First-principles data

C$_{17}$H$_{19}$N (space group #2) by HSE06 → calculated least direct gap 4.92 eV, calculated band gap with spin-orbit coupling 4.73 eV
potassium monophosphide (space group #19) by HSE06 → calculated least direct gap 1.81 eV, calculated band gap with spin-orbit coupling 1.81 eV
FrNa$_{2}$F$_{3}$ (space group #139) by HSE06 → calculated least direct gap 7.51 eV, calculated band gap with spin-orbit coupling 6.97 eV, calculated least direct gap with spin-orbit coupling 7.19 eV
CsNaSbCl$_{6}$ (space group #149) by r²SCAN+rVV10 → calculated least direct gap 0.47 eV, calculated band gap with spin-orbit coupling 0.42 eV